[r2SCAN meta-GGA] Ga₂In₂P₃As (space group No. 160): volume of the unit cell (hexagonal axes, 24 atoms) = 566.2 Å³
[r2SCAN meta-GGA] Ga₅ZnO₈ (space group No. 216): unit cell volume (Z = 4) = 593.6 Å³
[r2SCAN meta-GGA] Be₃Fe (space group No. 123): unit cell volume (Z = 3) = 101.2 Å³
[HSE06 hybrid DFT] Ni₂CaSr₇S₁₂ (space group No. 155): unit cell volume (hexagonal axes) = 1539 Å³, number of formula units Z = 3, volume per atom = 23.32 Å³
[r2SCAN meta-GGA] Zr2NiP (space group P21/m): conventional cell volume (Z = 2) = 133.8 Å³
[optB86b-vdW] Sn₇PdF₃₂ (space group No. 123): volume of the unit cell (Z = 1) = 529.6 Å³
[r2SCAN meta-GGA] ThHoAsSe (space group No. 123): unit-cell volume = 101.3 Å³, number of formula units Z = 1
[r²SCAN+rVV10] Nb₂TiNd₂O₁₀ (space group No. 14): volume of the unit cell = 335.7 Å³, number of formula units Z = 2
[r2SCAN meta-GGA] MoTaCN (space group No. 156): volume of the unit cell (Z = 3) = 127.0 Å³, volume per atom = 10.58 Å³
[GGA-PBEsol] diamond (carbon): unit cell volume (8 atoms) = 44.95 Å³, volume per atom = 5.619 Å³
[r2SCAN meta-GGA] AuLi4 (space group I4/m): unit cell volume = 159.9 Å³, number of atoms in the cell = 10
[rev-vdW-DF2] PdTe2 (space group P-3m1): unit cell volume = 74.16 Å³, number of atoms in the cell = 3, volume per atom = 24.72 Å³
[r2SCAN meta-GGA] YAlO₃ (yttrium monoaluminate) (space group No. 26): volume of the conventional unit cell (10 atoms) = 101.1 Å³, volume per atom = 10.11 Å³
[GGA-PBEsol] KCaClBr2 (space group Cmcm): unit-cell volume = 593.2 Å³, number of formula units Z = 4
[MACE-MPA-0 (machine-learned potential)] Ni₃FeAgLiO₈ (space group No. 160): unit cell volume (hexagonal axes) = 454.3 Å³, number of formula units Z = 3
[GGA-PBEsol] Mn5Si3-type Zr₅Si₃: conventional cell volume = 300.5 Å³, number of atoms in the cell = 16
[r2SCAN meta-GGA] Al₈Cu₄Lu (space group No. 139): unit cell volume = 383.8 Å³, number of formula units Z = 2
[r2SCAN meta-GGA] Cr₂PrSi₂C (space group No. 123): unit cell volume (Z = 1) = 88.20 Å³
[AM05] Nb₃TaAs₂P₂ (space group No. 25): cell volume V = 130.8 Å³, number of formula units Z = 1, volume per atom = 16.35 Å³
[r2SCAN meta-GGA] LaY2C6 (space group C2/m): cell volume V (18 atoms) = 268.9 Å³
[GGA-PBE] LaCuOS (lanthanum copper oxysulfide) (space group No. 129): conventional cell volume = 136.6 Å³, number of formula units Z = 2, volume per atom = 17.07 Å³
[GGA-PBE] TaZr₂Te₂ (space group No. 139): conventional cell volume = 252.9 Å³, number of atoms in the cell = 10
[HSE06 hybrid DFT] CuCoRhTa (space group No. 216): volume of the conventional unit cell = 211.3 Å³, number of atoms in the cell = 16
[GGA-PBEsol] NaSbSe₃ (space group No. 12): unit cell volume = 564.4 Å³, number of formula units Z = 4, volume per atom = 28.22 Å³